r2SCAN with HSE06 band edges run on orthorhombic Y2W3O12 (Pbcn), Zr on Y's site finished: E_ZPL (hole capture, initial charge 0) = 5.08 eV, Franck–Condon relaxation energy on hole trapping by the 0 charge state = 0.44 eV, mean phonon energy of the q → q + 1 hole-capture transition with q = 0 = 98 meV, Huang–Rhys factor (lower bound) for hole capture in the 0 charge state = 4.5, classical barrier for nonradiative hole capture in charge state 0 = 12.25 eV, PL peak position for radiative hole capture by the 0 charge state = 4.64 eV
hybrid DFT (HSE06) run on tetragonal barium triselenide (BaSe3) (P-421m), chlorine-for-selenium substitution, reduced coordinates (0.19, 0.69, 0.48), position 4e finished: transition level ε(+1/0) measured from the VBM = 0.75 eV, transition level ε(+1/0) measured down from the CBM = 1.17 eV, transition level ε(0/-1) measured from the VBM = 1.07 eV, transition level ε(0/-1) measured down from the CBM = 0.85 eV
hybrid DFT (HSE06) run on monoclinic Cu3 O2 Tl1 (P2), P = 5 GPa finished: calculated minimum direct band gap = 0.399 eV
BEEF-vdW run on SrCdAl4 (Cmmm) finished: DOS within ~0.4 eV of EF = 0.466 states/eV per atom
DFT (r2SCAN) run on orthorhombic Ir1 Nb5 (Cmmm) finished: calculated VBM–CBM gap = 0.00 eV
DFT (r2SCAN) run on cubic Co1 Cu1 Ga1 Ti1 (F-43m), P = 4 GPa finished: ρ = 8.066 g/cm3, average nearest-neighbor distance = 2.522 Å, Cu-site bond length averaged over the 12 nearest neighbours = 2.653 Å
DFT (r2SCAN) run on orthorhombic Fe11 W1 Y1 (Imm2) finished: magnetisation μ0M = 1.74 T, spin polarisation P(EF) = 7 %
DFT (PBEsol) run on Au3Pd7 (C2/m) finished: softest optical mode frequency at q = 0 (negative if unstable) = 65.38 1/cm
hybrid DFT (HSE06) run on baddeleyite (zirconium oxide), chlorine-for-oxygen substitution next to a tantalum-for-zirconium substitution finished: transition level ε(+4/+2) measured from the VBM = 0.40 eV, transition level ε(+4/+2) measured down from the CBM = 4.81 eV, transition level ε(+2/+1) measured from the VBM = 4.10 eV, transition level ε(+2/+1) measured down from the CBM = 1.11 eV, transition level ε(+1/0) measured from the VBM = 4.54 eV, transition level ε(+1/0) measured down from the CBM = 0.67 eV
DFT (r2SCAN) run on Sr2MnPt4Ga3 (P-4m2) finished: average volume per atom = 19.6 Å³ per atom
r2SCAN+rVV10 with HSE06 band edges run on 1L-GaS supported on TiC(100) (remark: this method failed a lab check: a barrier's change between two contacts, against spectra) finished: n-type SBH = 0.695 eV, p-type SBH = 2.58 eV
hybrid DFT (HSE06) run on monoclinic Fe5 Ir1 (C2/m) finished: ΔHf = -0.19 eV per atom
DFT (r2SCAN) run on orthorhombic B6 Lu2 Os1 (Pbam) finished: Fermi-level DOS including spin-orbit effects = 0.07 per eV per atom, cohesive energy including spin-orbit coupling = 6.70 eV per atom
r2SCAN+rVV10 run on P-3m1 HfTe2(0001) on R-3m ScAlCO(01-12) (remark: this method failed a lab check: work of separation) finished: work per unit area to separate the interface into two free surfaces = 0.43 J/m²
SevenNet-0 (machine-learned potential) run on β-ZnP2 (P21/c), Bi substituting for Zn (site 1 of 2), 1 in 16 finished: ΔE_sub = 1.65 eV
DFT (r2SCAN) run on Eu2Re6S11 (R-3c) finished: Eu 5d orbital occupancy per atom = 1.3, Eu 4f orbital occupancy per atom = 6.9, occupied Eu 4f band centre relative to the VBM = -0.09 eV, Re 5d orbital occupancy per atom = 5.5, occupied Re 5d band centre relative to the VBM = -4.42 eV, S 3p orbital occupancy per atom = 4.5
r2SCAN with HSE06 band edges run on monoclinic sodium zinc orthophosphate (NaZnPO4) (P21/c), antisite zinc on the sodium sublattice finished: transition level ε(+1/0) measured from the VBM = 4.77 eV, transition level ε(+1/0) measured down from the CBM = 1.10 eV, transition level ε(0/-1) measured from the VBM = 4.86 eV, transition level ε(0/-1) measured down from the CBM = 1.01 eV
DFT (r2SCAN) run on LaAgTe (P4/nmm) finished: average volume per atom = 29.7 Å³ per atom
DFT (r2SCAN) run on amorphous (B2O3)0.52(P2O5)0.22(Al2O3)0.18(Li2O)0.08 (remark: a learned potential made the glass) finished: static relative permittivity εr = 4.381
hybrid DFT (HSE06) run on monoclinic Cd1 Cs1 Rb1 Sn1 (P21/m) finished: calculated direct gap Eg^dir = 0.62 eV, bandgap calculated with spin–orbit coupling (SOC) = 0.59 eV, calculated SOC-corrected minimum direct gap = 0.62 eV
DFT (r2SCAN) run on tetragonal Ca1 N4 Sr1 Ti2 (P4mm) finished: longitudinal e_max = 0.89 C/m2, largest longitudinal piezoelectric charge coefficient = 8.1 pC/N, largest piezoelectric shear constant d = 21.0 pC/N, magnitude of the hydrostatic piezoelectric strain constant = 0.1 pC/N, longitudinal piezoelectric g constant maximised over direction = 29.9 mV m/N, largest squared thickness coupling factor = 1.6 %
r2SCAN + spin-orbit coupling run on monoclinic C10H5Ag2N3O4 (Cc) finished: spin-splitting energy ΔE (VB) = 2 meV, SOC-induced conduction-band spin splitting = 0.00 meV
DFT (r2SCAN) run on rhombohedral Ba1 Li2 Mg2 Si2(01-12) surface (R-3m), Ba-terminated, with Li beneath finished: vacuum work function = 2.13 eV
DFT (r2SCAN) run on K3Eu(PO4)2 (P21/m) finished: √⟨u_a²⟩ of K at 298 K = 0.111 Å, K rms displacement from equilibrium along b, ⟨u_b²⟩^(1/2), at 298 K = 0.129 Å, √⟨u_c²⟩ of K at 298 K = 0.112 Å, √⟨u_a²⟩ of Eu at 298 K = 0.081 Å, Eu rms displacement from equilibrium along b, ⟨u_b²⟩^(1/2), at 298 K = 0.085 Å, √⟨u_c²⟩ of Eu at 298 K = 0.076 Å
hybrid DFT (HSE06) run on monoclinic Al2 Ba1 O6 Te1 (C2/c) finished: calculated VBM–CBM gap = 4.66 eV
r2SCAN+rVV10 run on rhombohedral As3 Cd2 K1 Mg2 (R-3m) finished: average Bader charge of K = 0.78 e, average Bader charge of Mg = 1.60 e, average Bader charge of Cd = 0.39 e, average Bader charge of As = -1.59 e
DFT (r2SCAN) run on RbSr2NpO6 (P21/c) finished: density of states effective mass for electrons = 45 m₀, Nc at 300 K = 7.5e+21 cm⁻³, energy offset of the second conduction band from the first = 0.00 eV, hole mass = 5.1 m₀, effective hole mass for density of states calculations = 7.1 m₀, effective valence band density of states (300 K) = 4.7e+20 cm⁻³
r2SCAN+rVV10 run on La2GeI2 (P-3m1) finished: high-frequency edge of the phonon DOS = 194 1/cm, frequency of the uppermost LO branch as q → 0 = 194 1/cm, ⟨ωph⟩ = 99 1/cm, Debye temperature from the mean phonon frequency = 189 K, widest phononic band gap = 0 1/cm, zero-point energy (ZPE) = 18.4 meV per atom
DFT (r2SCAN) run on triclinic Ca6 O12 Pd3 Pt1(1 0 -1) surface (P-1) finished: specific surface energy = 0.88 J/m²
r2SCAN and r2SCAN+rVV10 run on orthorhombic Cs1 S4 Si1 Sm1 (P212121) finished: optical dielectric constant = 4.34, ionic contribution to the dielectric constant = 4.55, optical index n = 2.08, n_max − n_min = 0.212, below-bandgap Fresnel reflectance = 0.123, electronic polarisability = 23.7 Å³ per formula unit
r2SCAN+rVV10 with dielectric-dependent hybrid r2SCAN band edges run on tetragonal CdSiAs2(110)/cubic CuBr(110) (remark: this method missed its lab check) finished: ΔEv (CdSiAs2 relative to CuBr) = 0.61 eV, ΔEc (CdSiAs2 relative to CuBr) = -0.52 eV
r2SCAN with HSE06 band edges run on orthorhombic Cu2 Rb1 S4 V1 (Ama2), sulfur interstitial, in the growth regime where the defect forms most readily finished: defect formation energy of the +2 charge state for EF at the valence band edge = 1.17 eV, defect formation energy of the +1 charge state for EF at the valence band edge = 0.85 eV, defect formation energy of the 0 charge state for EF at the valence band edge = 0.90 eV, defect formation energy of the -1 charge state for EF at the valence band edge = 3.00 eV